Simulation summary

formula  symmetry  functional  remark  result
tetragonal Nb2CrRuN2  P4mm  MACE-MPA-0 (machine-learned potential)  -  bulk modulus B 239 GPa
monoclinic Mn2(SO4)(OH)2  C2/c  r2SCAN+U  -  Pugh's ductility index (B/G) 2.40; longitudinal wave velocity 6.03 km/s; transverse speed of sound 3.12 km/s; mean acoustic wave velocity 3.50 km/s; Debye temperature T_D 473 K; minimum phonon thermal conductivity 1.4 W/(m·K)
trigonal ScZrCSe  P-3m1  r2SCAN meta-GGA  -  mean net atomic charge of Sc from Bader analysis 1.72 e; mean net atomic charge of Zr from Bader analysis 1.81 e; mean net atomic charge of C from Bader analysis -2.22 e; mean net atomic charge of Se from Bader analysis -1.31 e
orthorhombic BaNiF5  P2_12_12_1  r2SCAN+U  -  conduction-band effective mass 27.00 m₀
Na2PdCl4  P4/ncc  r2SCAN meta-GGA  -  electron effective mass for density of states calculations 1.8 m₀; conduction band effective density of states N_c at room temperature 5.9e+19 cm^-3; energy separation to the next conduction band 0.05 eV; effective mass of a hole (m*_h) 2.4 m₀; hole DOS mass m_dh 11 m₀; valence-band effective DOS at room temperature 8.7e+20 cm^-3
hexagonal Hf2S(0001) deposited on orthorhombic OsP2(010)  -  r2SCAN+rVV10  this method failed a lab check: work of separation  work of separation 3.86 J m-2
cubic Zr4C  Pm-3m  r2SCAN meta-GGA  -  lattice parameter a 4.628 Å; D_calc 6.313 g/cc; mean nearest-neighbour (NN) spacing 2.506 Å; mean interatomic distance between zirconium and its 2 nearest neighbouring atoms 2.554 Å
La2Rh2Zn  Immm  r2SCAN meta-GGA  -  unscreened plasma energy of the conduction electrons 4.13 eV; lowest bare plasma energy over all polarisations 3.67 eV; lowest volume plasmon energy E_p 10.73 eV; total solar absorptance of an opaque surface 46 %; luminous transmittance T_lum for a 10 nm thin film 27 %; energy width ΔE of the hyperbolic window 0.00 eV